DFT results

DFT (PBEsol) run on AuHgPbP2 (space group Cm) finished: volume of the unit cell = 437.1 Å³, number of formula units Z = 4
DFT (r2SCAN) run on IrFe5 (space group C2/m) finished: volume of the unit cell = 128.9 Å³, number of atoms in the cell = 12, volume per atom = 10.74 Å³
DFT (PBEsol) run on NaLiBi2O6 (space group R3) finished: volume of the unit cell (hexagonal axes, 30 atoms) = 406.4 Å³
SevenNet-0 (machine-learned potential) run on In2GaAlO6 (space group Cm) finished: volume of the unit cell = 246.5 Å³, number of formula units Z = 2, volume per atom = 12.33 Å³